Simulation summary

[r2SCAN] Sr3Ni2Ge4 (C2/m) (remark: metallic, and in good metals electrons carry most of the heat): bulk over shear modulus = 1.65, longitudinal sound speed = 4.62 km/s, transverse sound speed = 2.67 km/s, mean sound speed = 2.97 km/s, Debye temperature = 310 K, minimum lattice thermal conductivity = 0.68 W/(m K)
[r2SCAN+rVV10] Br6 Cd1 In4 (P4/mnc, No. 128): computed band gap = 1.92 eV
[r2SCAN] Mn2Pd2Au3 (C2/m): resistivity times mean free path along worst axis = 24.7 ×10⁻¹⁶ Ω m²
[r2SCAN] Ti5Sb3S (P63/mcm): unscreened plasma energy of free electrons = 2.49 eV, least unscreened plasma energy over polarisations = 2.11 eV, lowest plasmon = 18.52 eV, sunlight absorbed by an opaque piece = 45 %, daylight through a 10 nm film = 29 %, width of hyperbolic range = 0.00 eV
[r2SCAN] RhCu2Au (I4/mmm): computed band gap = 0.00 eV
[r2SCAN+rVV10] La1 S2 Tl1 (R3̄m, No. 166): electron mass (in the ab plane) = 1.5 m_e, electron mass (along c) = 2.2 m_e
[r2SCAN+rVV10] La4ThP5 (I4/m): plasma frequency = 2.98 eV, rms Fermi velocity = 6.39 ×10⁵ m/s, resistivity times mean free path = 35.6 ×10⁻¹⁶ Ω m², lowest plasma frequency = 2.92 eV, highest plasma frequency = 3.10 eV, resistivity times mean free path along best axis = 32.9 ×10⁻¹⁶ Ω m²
[r2SCAN+rVV10] C₂₆H₄₆O₄ (P1̄, No. 2): energy above hull = 111 meV/atom, cohesive energy = 4.42 eV/atom, density = 1.20 g/cm³
[r2SCAN+U] calcite-type VBO₃: free path beyond which half of the heat is carried at 300 K by the Boltzmann equation in r2SCAN+U = 42.8 nm, share of the heat-carrying phonons' scattering that is by four-phonon collisions at 300 K by the Boltzmann equation in r2SCAN+U = 3.4 %
[HSEsol] columbite CaNb₂O₆: computed least direct gap = 5.50 eV
[r2SCAN+rVV10] P1 Sc2 Te2 (R3̄m, No. 166): nearest neighbours (Sc–P) = 2.66 Å, nearest neighbours (Sc–Te) = 2.90 Å
[r2SCAN+U+rVV10] CoSbF6 (P-1): volume = 13.7 Å³ per atom
[derived from HSE06, and from the study of self-trapping (r2SCAN+rVV10, with the carrier's self-interaction removed), with any spin-orbit correction] Al2 Bi1 S4 (P4/nnc, No. 126): computed band gap, with any spin-orbit shift, less the depth of the self-trapped hole's level = 1.42 eV
[r2SCAN] CsRbAu2Hg2 (P-3m1): permittivity at 633 nm (ε1) = 7.2, permittivity at 633 nm (ε2) = 2.2
[PET-MAD-S 1.6 (machine-learned potential)] BaZn2Ga5 (Immm): elastic Debye temperature = 232.5 K
[r2SCAN] Ge2 Rh3 Zn2 (R3̄m, No. 166): nearest neighbours (Rh–Ge) = 2.44 Å, nearest neighbours (Rh–Zn) = 2.57 Å
[r2SCAN] Hf1 K1 Na1 S3 (C2/m, No. 12): field gradient Vzz (K) = -2.06 ×10²¹ V/m², field gradient's asymmetry (K) = 0.24, quadrupole coupling size (K) = 3.01 MHz, highest NQR line (K) = 1.52 MHz, field gradient Vzz (Hf) = -2.13 ×10²¹ V/m², field gradient's asymmetry (Hf) = 0.09
[r2SCAN+rVV10] R-3m NaN3(01-12) on Pnnm FeSe2(001): work of separation = 0.590 J/m², shortest distance across = 1.98 Å, interface dipole = -2.19 eV
[r2SCAN with spin–orbit coupling] Ba3AsN (P63/mmc), holes (remark: The undoped crystal's own electrons and holes change the coefficient by 10 μV/K or more up to 10¹⁸ per cm³ at 900 K, and the second set's often at heavier doping and lower temperature too. Those values hang on the gap, and on giving electrons and holes the same relaxation time. r2SCAN usually makes a gap too narrow. HSE06 gives these bands a gap of 1.40 eV): Seebeck coefficient at 300 K (doping 1e+18 per cm³) = 357 μV/K, Seebeck coefficient at 300 K (doping 1e+19 per cm³) = 176 μV/K, Seebeck coefficient at 300 K (doping 1e+20 per cm³) = 69 μV/K, Seebeck coefficient at 300 K (doping 1e+21 per cm³) = 55 μV/K
[HSE06] m-HfO₂, lutetium-sulfur pair (Lu_Hf–S_O) (remark: a level of Lu_Hf–S_O may be missing): transition level above valence band (+3/+1) = 1.70 eV, transition level below conduction band (+3/+1) = 3.98 eV, transition level above valence band (+1/-1) = 2.31 eV, transition level below conduction band (+1/-1) = 3.38 eV
[r2SCAN] Cs2Al2O3F2 (C2/m): mean Bader charge (Cs) = 0.88 e, mean Bader charge (Al) = 2.57 e, mean Bader charge (O) = -1.70 e, mean Bader charge (F) = -0.91 e
[r2SCAN] Ca3Mg7Rh4 (C2/m) (remark: metallic, and in good metals electrons carry most of the heat): bulk over shear modulus = 2.34, longitudinal sound speed = 4.85 km/s, transverse sound speed = 2.53 km/s, mean sound speed = 2.83 km/s, Debye temperature = 306 K, minimum lattice thermal conductivity = 0.73 W/(m K)
[r2SCAN] corundum-type Rh₂O₃: isochoric specific heat at 298 K = 0.350 J/(g K)
[r2SCAN+rVV10] FrEuMnSe3 (Cmcm): sizes of spin moments (with spin-orbit coupling, Eu) = 6.48 μB, sizes of spin moments (with spin-orbit coupling, Mn) = 4.08 μB, net spin moment (with spin-orbit coupling) = 10.98 μB per formula unit
[r2SCAN+U] Sr4CuRu3O12 (I4/mmm): formation energy = -2.06 eV per atom
[r2SCAN] FeB4 (P63/mmc): magnetisation = 0.36 T, spin polarisation at Fermi level = -35 %
[r2SCAN+rVV10] ordered PdTe₀.₅Se₁.₅ (C2/m, No. 12): colour CIELAB (L*) = 88, colour CIELAB (a*) = -2, colour CIELAB (b*) = 1, colour CIELAB (C*) = 2
[r2SCAN+U] Ca1 Cl6 Np1 Rb1 (P3̄1c, No. 163): field gradient Vzz (Rb) = -0.31 ×10²¹ V/m², field gradient's asymmetry (Rb) = 0.00, quadrupole coupling size (Rb) = 1.01 MHz, highest NQR line (Rb) = 0.507 MHz, field gradient Vzz (Ca) = 0.44 ×10²¹ V/m², field gradient's asymmetry (Ca) = 0.00
[r2SCAN with HSE06 band edges] Ag1 Cu1 In2 S4 (I4̄2m, No. 121), sulfur-site nitrogen (N_S), at the chemical potential limit most favorable to the defect (remark: further charges may be stable): formation energy with Fermi level in mid gap = 3.30 eV
[r2SCAN] Al2 Mn1 S2 Se2 (C2, No. 5): vibrational free energy (50 K) = 42 meV/atom, vibrational free energy (100 K) = 39 meV/atom, vibrational free energy (200 K) = 23 meV/atom, vibrational free energy (600 K) = -121 meV/atom, vibrational free energy (1000 K) = -337 meV/atom
[HSE06] Lu3ScO6 (Ia-3): computed least direct gap = 5.41 eV
[r2SCAN with spin–orbit coupling] Ag3 S2 Sb1 Se2 (C2, No. 5), electrons (remark: The undoped crystal's own electrons and holes change the coefficient by 10 μV/K or more up to 10¹⁸ per cm³ at 900 K, and the second set's often at heavier doping and lower temperature too. Those values hang on the gap, and on giving electrons and holes the same relaxation time. r2SCAN usually makes a gap too narrow. HSE06 gives these bands a gap of 1.07 eV): highest power factor over relaxation time (300 K) = 2.8 ×10¹⁰ W/(m K² s), highest power factor over relaxation time (600 K) = 11 ×10¹⁰ W/(m K² s), highest power factor over relaxation time (900 K) = 16 ×10¹⁰ W/(m K² s)